Within r²SCAN, hexagonal Hf4C3As (P6_3/mmc, No. 194) is found to have an energy above the convex hull of 0.0 meV/atom, a crystal binding energy relative to isolated atoms of 7.50 eV/atom, a D(E_F) of 0.20 per eV per atom, an unenhanced Sommerfeld coefficient γ of 3.76 mJ/(mol K²), a calculated density of 12.13 g/cm^3 and an energy of formation including the spin-orbit interaction of -1.107 eV/atom.